Calculated properties

Formula, Symmetry, Method, Eg (r2SCAN+SOC) [eV]
C21H16N2O, Cc, r2SCAN with spin–orbit coupling, 1.71
BaBeCl4 (barium beryllium chloride), P21/m, r2SCAN with spin–orbit coupling, 6.44
Rb2ZrTeS2, Cmcm, r2SCAN with spin–orbit coupling, 1.48
F6GeHg3Te2, C2/m, r2SCAN with spin–orbit coupling, 2.66